Computed values

SrMgP3O2N5 [P21/c], Li on Sr's site, in the growth that favours it most
functional: r2SCAN with HSE06 band edges
remark: further charges may be stable
charge-state 0 formation energy (E_F at the VB maximum): 2.51 eV
charge-state -1 formation energy (E_F at the VB maximum): 3.56 eV

Ba2Sr5Bi3P2 (barium strontium bismuth phosphide) [#139]
functional: r2SCAN+rVV10
interband imaginary permittivity ε″ at 0.5 eV: 13
interband imaginary permittivity ε″ at 0.75 eV: 5.5
interband imaginary permittivity ε″ at 1 eV: 4.0
interband imaginary permittivity ε″ at 1.25 eV: 1.8
interband imaginary permittivity ε″ at 1.5 eV: 0.56
interband imaginary permittivity ε″ at 2 eV: 3.4

Sr4PbTe5 (strontium lead telluride) [#87]
functional: MACE-MPA-0 (machine-learned potential)
G_H: 21.85 GPa
aggregate Young's modulus Y (VRH): 54.45 GPa
elastic constant C11: 76.60 GPa
elastic constant C12: 18.94 GPa
elastic constant C13: 12.04 GPa
elastic constant C33: 82.49 GPa

ordered Ba0.5Sr0.25Ca0.25O [#10]
functional: GGA-PBEsol
polycrystalline transverse sound velocity: 2.937 km s⁻¹
θ_D^el: 372.6 K